Simulation summary

We ran r²SCAN on Mn2Ni4CuAl in I4/mmm and found that its volume of the conventional unit cell is 188.2 Å³, its number of formula units Z is 2 and its volume per atom is 11.76 Å³.
When Pd2CuIn in P4/mmm is calculated with GGA-PBEsol, the volume of the unit cell (Z = 1) is 59.76 Å³.
When Y3Mn3Ga2Si in P-62m is calculated with r²SCAN, the volume of the unit cell is 181.2 Å³, the number of atoms in the cell is 9 and the volume per atom is 20.13 Å³.
We ran HSE on calcium magnesium dicarbonate (CaMg(CO3)2) in R32 and found that its unit-cell volume (hexagonal axes, 30 atoms) is 329.7 Å³ and its volume per atom is 10.99 Å³.
When PbSnO4 in I-4 is calculated with r²SCAN, the unit-cell volume (12 atoms) is 253.9 Å³.
We ran GGA-PBEsol on SnPd3Te6 in R3m and found that its volume of the unit cell (hexagonal axes) is 728.8 Å³ and its number of atoms in the cell is 30.
We ran HSE on CsRbAl6Ge2Sb4 in Pmn21 and found that its conventional cell volume is 772.8 Å³ and its number of formula units Z is 2.
When La2ScAs2 in P4/mbm is calculated with r2SCAN+rVV10, the unit cell volume is 257.9 Å³ and the number of formula units Z is 2.
When BaHAt in P4/nmm is calculated with r²SCAN, the cell volume V is 186.0 Å³, the number of formula units Z is 2 and the volume per atom is 31.00 Å³.
When dititanium nitride (Ti2N) in P-3m1 is calculated with r2SCAN+rVV10, the volume of the conventional unit cell is 36.78 Å³ and the number of formula units Z is 1.
When TaCoSi in Pnma is calculated with r²SCAN, the unit cell volume (Z = 4) is 156.4 Å³.
When SrCa2Au3 in P4/mmm is calculated with r²SCAN, the unit cell volume is 148.2 Å³ and the number of formula units Z is 1.
When TaNbMoP3 in Amm2 is calculated with PET-OMat-S (machine-learned potential), the unit cell volume is 186.4 Å³, the number of atoms in the cell is 12 and the volume per atom is 15.53 Å³.
When CaS2 in I4/mmm is calculated with r²SCAN, the unit-cell volume (Z = 2) is 145.6 Å³.
We ran LDA on ordered Sc0.5In0.5N in P-4m2 and found that its unit cell volume (4 atoms) is 58.29 Å³.
When CrCoNiPt in Pmmm is calculated with HISS (remark: doubtful), the conventional cell volume is 56.44 Å³, the number of formula units Z is 1 and the volume per atom is 14.11 Å³.
We ran r²SCAN on Ca2ScRuO6 in P1 and found that its cell volume V (20 atoms) is 238.6 Å³.
We ran r2SCAN+U on Mn3Cr2Ge3O12 in Ia-3d and found that its unit-cell volume (Z = 8) is 1749 Å³.
When ScZrSi in P4/nmm is calculated with MACE-MPA-0 (machine-learned potential), the unit cell volume (Z = 2) is 119.3 Å³ and the volume per atom is 19.88 Å³.
When YThS2 in R-3m is calculated with r²SCAN, the unit cell volume (hexagonal axes) is 267.1 Å³ and the number of formula units Z is 3.
When Sc16IrGa6Al9 in Fm-3m is calculated with r²SCAN, the unit cell volume is 2403 Å³, the number of atoms in the cell is 128 and the volume per atom is 18.77 Å³.
We ran GGA-PBE on Na6O2ClI in P4/mmm and found that its unit cell volume is 199.8 Å³, its number of atoms in the cell is 10 and its volume per atom is 19.98 Å³.
We ran PET-OMat-S (machine-learned potential) on BiCrF6 in R-3 (remark: doubtful: it relaxed to a cell whose proportions differ from the given one's by over 8%) and found that its conventional cell volume (hexagonal axes, 24 atoms) is 407.8 Å³.
When YNiZn11 in C2/m is calculated with r²SCAN, the cell volume (Z = 2) is 382.7 Å³ and the volume per atom is 14.72 Å³.